{"compound": "Sr3RhSi", "space_group": "P4/nmm", "method": "r2SCAN", "E_form [eV atom⁻¹]": -0.5}
{"compound": "Ba2CuFeO5", "space_group": "#26", "method": "r2SCAN+U", "E_form [eV atom⁻¹]": -2.0}
{"compound": "LuVO3", "space_group": "Pnma", "method": "r2SCAN+rVV10", "E_form [eV atom⁻¹]": -3.3}
{"compound": "RhIrO4", "space_group": "P21/c", "method": "r2SCAN", "E_form [eV atom⁻¹]": -1.0}
{"compound": "SiO2", "space_group": "#87", "method": "r2SCAN", "E_form [eV atom⁻¹]": -2.8, "lab value": "SiO2 (cristobalite): formation enthalpy = -909.5 kJ/mol (298 K)"}
{"compound": "YPtZn2", "space_group": "#63", "method": "r2SCAN", "E_form [eV atom⁻¹]": -0.8}
{"compound": "Hg2O", "space_group": "#2", "method": "r2SCAN+rVV10", "E_form [eV atom⁻¹]": -0.3}
{"compound": "NaCuRu2O6", "space_group": "#12", "method": "r2SCAN+rVV10", "E_form [eV atom⁻¹]": -1.1}
{"compound": "MoZn7", "space_group": "#225", "method": "r2SCAN", "E_form [eV atom⁻¹]": 0.0}
{"compound": "Cs2NaGaF6", "space_group": "#225", "method": "PBE", "E_form [eV atom⁻¹]": -2.8}
{"compound": "Na3(CN2)(N3)", "space_group": "#2", "method": "r2SCAN+rVV10", "E_form [eV atom⁻¹]": -0.4}
{"compound": "hexagonal Y2O3", "space_group": "#164", "method": "r2SCAN", "remark": "doubtful: it includes the strain energy of another functional's geometry", "E_form [eV atom⁻¹]": -3.9, "lab value": "Y2O3 (cubic, Ia-3): formation enthalpy = -455.4 kcal/mol (298 K)"}
{"compound": "TlAlF6", "space_group": "#148", "method": "r2SCAN+rVV10", "E_form [eV atom⁻¹]": -3.0}
{"compound": "ZrSiC2", "space_group": "#156", "method": "PET-OMat-S (machine-learned potential)", "E_form [eV atom⁻¹]": 0.0}
{"compound": "Li4H3I", "space_group": "#221", "method": "PET-OMAD-S (machine-learned potential)", "E_form [eV atom⁻¹]": -0.3}
{"compound": "Sn3C2Ge", "space_group": "P3m1", "method": "PBE", "E_form [eV atom⁻¹]": 0.7}